Computed values

crystal  space group  functional  remark  result
RuMo5Nb6  Immm  DFT-r2SCAN  -  elastic constant (C44) 71.3 GPa; elastic constant (C55) 138 GPa; elastic constant (C66) 72.1 GPa
NdFe4B4  P42/n  DFT-r2SCAN  -  elastic constant (C16) 8.3 GPa
Al3Mn4  C2/m  DFT-r2SCAN  -  elastic constant (C46) 3.8 GPa
post-aragonite SrCO3  -  DFT-r2SCAN  elastically unstable  elastic constant (C44) 50.5 GPa; elastic constant (C55) -39.6 GPa; elastic constant (C66) 16.2 GPa
AuZr3C2  P6_3/mmc  DFT-r2SCAN  -  elastic constant (C11) 298 GPa; elastic constant (C12) 94.3 GPa; elastic constant (C13) 116 GPa; elastic constant (C33) 255 GPa
KNbOCl4  C2  r2SCAN+rVV10  -  elastic constant (C44) 20.2 GPa; elastic constant (C55) 10.1 GPa; elastic constant (C66) 13.4 GPa; elastic constant (C15) -2.4 GPa; elastic constant (C25) -0.7 GPa; elastic constant (C35) -2.7 GPa
La5YP6  C2/m  r2SCAN+rVV10  -  elastic constant (C11) 143 GPa; elastic constant (C12) 41.8 GPa; elastic constant (C13) 54.1 GPa; elastic constant (C22) 143 GPa; elastic constant (C23) 54.2 GPa; elastic constant (C33) 130 GPa
C12H13NO2  P2_1  r2SCAN+rVV10  -  elastic constant (C46) -1.1 GPa
Sr8ON4  F-43m  r2SCAN+rVV10  -  elastic constant (C11) 58.8 GPa; elastic constant (C12) 40.3 GPa; elastic constant (C44) 28.8 GPa
Mg3Cu8Sn  R3m  DFT-r2SCAN  -  elastic constant (C11) 179 GPa; elastic constant (C12) 77.2 GPa; elastic constant (C13) 72.4 GPa; elastic constant (C33) 185 GPa; elastic constant (C44) 36.3 GPa; elastic constant (C14) -9.4 GPa
NbMgLa2O6  R-3  DFT-r2SCAN  -  elastic constant (C15) -1.8 GPa
CaSiO3  C2/c  DFT-r2SCAN  -  elastic constant (C44) 63.3 GPa; elastic constant (C55) 27.5 GPa; elastic constant (C66) 60.3 GPa; elastic constant (C15) 29.8 GPa; elastic constant (C25) 9.0 GPa; elastic constant (C35) 49.1 GPa
GaPtY  Pnma  DFT-r2SCAN  -  elastic constant (C11) 152 GPa; elastic constant (C12) 84.0 GPa; elastic constant (C13) 91.8 GPa; elastic constant (C22) 207 GPa; elastic constant (C23) 111 GPa; elastic constant (C33) 185 GPa
TiNb(PO4)3  R3c  DFT-r2SCAN  -  elastic constant (C11) 236 GPa; elastic constant (C12) 114 GPa; elastic constant (C13) 84.5 GPa; elastic constant (C33) 74.4 GPa; elastic constant (C44) 48.6 GPa; elastic constant (C14) -10.3 GPa
Ba3Cr(BO3)3  R-3  r2SCAN+U  -  elastic constant (C11) 142 GPa; elastic constant (C12) 56.8 GPa; elastic constant (C13) 66.8 GPa; elastic constant (C33) 200 GPa; elastic constant (C44) 49.2 GPa; elastic constant (C14) 1.1 GPa
RhLiF6  R-3  DFT-r2SCAN  -  elastic constant (C11) 39.7 GPa; elastic constant (C12) 1.7 GPa; elastic constant (C13) 17.2 GPa; elastic constant (C33) 61.6 GPa; elastic constant (C44) 22.3 GPa; elastic constant (C14) -6.5 GPa
YSc2In3Te6  C2/m  r2SCAN+rVV10  -  elastic constant (C46) 13.6 GPa
Sc5Ru4Ge  P4/mmm  DFT-r2SCAN  -  elastic constant (C11) 244 GPa; elastic constant (C12) 86.7 GPa; elastic constant (C13) 91.1 GPa; elastic constant (C33) 215 GPa; elastic constant (C44) 52.9 GPa; elastic constant (C66) 51.7 GPa
Al3Co3Si4  Im-3m  DFT-r2SCAN  -  elastic constant (C11) 294 GPa; elastic constant (C12) 93.7 GPa; elastic constant (C44) 43.3 GPa
Sc6ZrSn  P4/mmm  DFT-r2SCAN  -  elastic constant (C11) 109 GPa; elastic constant (C12) 30.4 GPa; elastic constant (C13) 49.6 GPa; elastic constant (C33) 88.1 GPa; elastic constant (C44) 52.3 GPa; elastic constant (C66) 10.4 GPa
CrGdOSe2  C2/m  DFT-r2SCAN  -  elastic constant (C44) 61.1 GPa; elastic constant (C55) 41.5 GPa; elastic constant (C66) 68.0 GPa; elastic constant (C15) -1.4 GPa; elastic constant (C25) -8.5 GPa; elastic constant (C35) 7.2 GPa
InCu2Sc8  C2/m  DFT-r2SCAN  -  elastic constant (C46) -4.6 GPa
C2H8N4O6Zn  P-1  r2SCAN+rVV10  -  elastic constant (C24) 6.6 GPa; elastic constant (C25) -2.5 GPa; elastic constant (C26) 5.8 GPa; elastic constant (C34) 13.8 GPa; elastic constant (C35) -4.9 GPa; elastic constant (C36) 9.0 GPa
TaZr3Se8  R-3m  r2SCAN+rVV10  -  elastic constant (C11) 121 GPa; elastic constant (C12) 27.6 GPa; elastic constant (C13) 11.0 GPa; elastic constant (C33) 40.2 GPa; elastic constant (C44) 6.4 GPa; elastic constant (C14) 0.7 GPa